DFT results

crystal; space group; functional; result
Hf2NiN; Cmcm; r2SCAN; "distance between the nearest hafnium and nitrogen atoms 2.21 angstrom; Ni–Ni nearest-neighbor distance 2.55 angstrom"
Pd6Sn2Se; P-62m; r2SCAN; "distance between the nearest palladium and selenium atoms 2.62 angstrom; distance between the nearest palladium and tin atoms 2.65 angstrom"
Na2AgMnCl5; Cmc21; r²SCAN+U; "distance between the nearest manganese and chlorine atoms 2.42 angstrom; distance between the nearest silver and chlorine atoms 2.50 angstrom; distance between the nearest sodium and chlorine atoms 2.73 angstrom"
MgMo2O7; P21/c; r2SCAN; "distance between the nearest molybdenum and oxygen atoms 1.70 angstrom; distance between the nearest magnesium and oxygen atoms 2.03 angstrom"
Sc3Cu4Zn2; C2/m; r2SCAN; "Cu–Cu nearest-neighbor distance 2.43 angstrom; distance between the nearest copper and zinc atoms 2.48 angstrom; distance between the nearest scandium and copper atoms 2.66 angstrom"
CsPdP4O12; P21; r2SCAN; "distance between the nearest phosphorus and oxygen atoms 1.46 angstrom; distance between the nearest palladium and oxygen atoms 2.00 angstrom; distance between the nearest cesium and oxygen atoms 2.96 angstrom"
Sr2Ag6In; P-3m1; r2SCAN; "Ag–Ag nearest-neighbor distance 2.82 angstrom; distance between the nearest silver and indium atoms 2.87 angstrom; distance between the nearest strontium and silver atoms 3.30 angstrom"
P3N3Br3F3; Cmc21; r²SCAN+rVV10; "distance between the nearest phosphorus and fluorine atoms 1.55 angstrom; distance between the nearest phosphorus and nitrogen atoms 1.58 angstrom; distance between the nearest phosphorus and bromine atoms 2.16 angstrom"
Mg2Cr2O7; P-1; r²SCAN+U; "distance between the nearest chromium and oxygen atoms 1.59 angstrom; distance between the nearest magnesium and oxygen atoms 1.95 angstrom"
Pd2Pt6Ga; P42/mnm; r2SCAN; "distance between the nearest palladium and gallium atoms 2.72 angstrom; distance between the nearest palladium and platinum atoms 2.72 angstrom; Pt–Pt nearest-neighbor distance 2.74 angstrom"
Eu4CmS5; I4/mmm; r2SCAN; "minimum Cm–S interatomic distance 2.83 angstrom; distance between the nearest europium and sulfur atoms 2.89 angstrom"
Li2MgHgF8; Cmmm; r2SCAN; "distance between the nearest lithium and fluorine atoms 1.91 angstrom; distance between the nearest magnesium and fluorine atoms 1.92 angstrom; distance between the nearest mercury and fluorine atoms 2.06 angstrom"
VMnFe4; P2/c; r2SCAN; "Fe–Fe nearest-neighbor distance 2.46 angstrom; distance between the nearest vanadium and iron atoms 2.50 angstrom; distance between the nearest manganese and iron atoms 2.53 angstrom"
SrFe3(CO3)4; R3; r²SCAN+U; "distance between the nearest carbon and oxygen atoms 1.27 angstrom; distance between the nearest iron and oxygen atoms 2.06 angstrom; distance between the nearest strontium and oxygen atoms 2.50 angstrom"
(NH4)2Zn2P6O18·8H2O; P-1; r²SCAN+rVV10; "distance between the nearest hydrogen and oxygen atoms 0.97 angstrom; distance between the nearest nitrogen and hydrogen atoms 1.03 angstrom; distance between the nearest phosphorus and oxygen atoms 1.48 angstrom; distance between the nearest zinc and oxygen atoms 2.02 angstrom"
tetragonal MoB; -; r2SCAN; "B–B nearest-neighbor distance 1.87 angstrom; distance between the nearest molybdenum and boron atoms 2.31 angstrom"